Simulation summary

Rb2AgTlF6 (space group No. 12), uniaxially strained by +2% along [100], zero transverse strain by GGA-PBEsol -> strain energy 0.755 meV atom⁻¹, stress along the uniaxial loading direction (positive for tension) 1.163 GPa
Pd2NiSn (space group No. 225) by MACE-MPA-0 (machine-learned potential) -> volume per atom 15.5 Å^3/atom
cubic double perovskite Sr2CrTaO6, (111) surface, half a layer of Cr termination above SrO3 by r2SCAN+U -> depth of empty surface states below the conduction band minimum 0.89 eV, scalar surface stress ½ Tr f (positive if tensile) -1.6 N/m
Sr4Bi6O19 (space group No. 197) by r2SCAN + spin-orbit coupling (remark: The undoped crystal's own electrons and holes change the coefficient by 10 μV/K or more up to 10¹⁹ per cm³ at 600 K and up to 10²⁰ at 900 K, and the second set's often at heavier doping and lower temperature too. Those values, of which some even have their sign reversed, hang on the gap, and on giving electrons and holes the same relaxation time. r2SCAN usually makes a gap too narrow. HSE06 gives these bands a gap of 1.57 eV; The holes are so heavy that they may hop rather than move in bands, which the calculation assumes) -> σ/τ (undoped, 600 K) 0.018 ×10¹⁸ per Ω m s, σ/τ (undoped, 900 K) 0.28 ×10¹⁸ per Ω m s
La2PdAu (space group No. 26) by r²SCAN -> nearest-neighbour Pd–Au distance 3.03 Å, nearest-neighbour La–Pd distance 3.04 Å, nearest-neighbour La–Au distance 3.11 Å
Cu2MgSiSSe3 (space group Cm) by GGA-PBEsol -> optical extinction coefficient at a wavelength of 193 nm 2.026
Mg3Cd2ZnTe6 (space group P3m1) by PET-OMat-S+D3(BJ) (machine-learned potential) -> ΔHf -0.57 eV per atom
NaCaAt3 (space group P63/mmc), at 3 GPa by HSE -> calculated electronic band gap 2.30 eV
CeAuN (space group No. 129) by r²SCAN -> Bader volume averaged over Ce sites 17.4 Å3, Bader volume averaged over Au sites 26.6 Å3, Bader volume averaged over N sites 12.8 Å3
MgCu4Sn (space group F-43m) by r²SCAN -> smallest copper–copper separation d_min 2.46 Å, nearest-neighbour Cu–Sn distance 2.90 Å, nearest-neighbour Mg–Cu distance 2.90 Å
MoGe2 (space group Pnma) by r²SCAN -> EFG Vzz (Mo) -7.16 ×10²¹ V/m², EFG asymmetry parameter η at the Mo site 0.12, magnitude of e²qQ/h at the Mo site 3.81 MHz, highest zero-field quadrupole resonance frequency of the Mo nuclei 1.14 MHz
NaCa2Si3O8(OH) (space group P-1), N on O's site, site 2i at 0.23 0.59 0.6 by r2SCAN with HSE06 band edges -> PL FWHM (300 K, electron capture, initial charge 0) 0.89 eV
delafossite silver aluminium oxide (space group No. 166) by HSE06+BSE -> EB of the lowest-lying direct exciton 0.428 eV, spectral position of the lowest-energy bright exciton 3.912 eV, 589 nm refractive index with excitonic contributions included 2.468
Na2LiNpO4 (space group P2/m) by r²SCAN -> calculated Eg^dir 1.30 eV, calculated Eg^SOC 1.16 eV
SnTaO3 (space group No. 5), (001) surface by r²SCAN -> E_surf 0.46 J/m²
LiMnBO3 (space group P-6) by r2SCAN+U -> ΔHf -2.44 eV per atom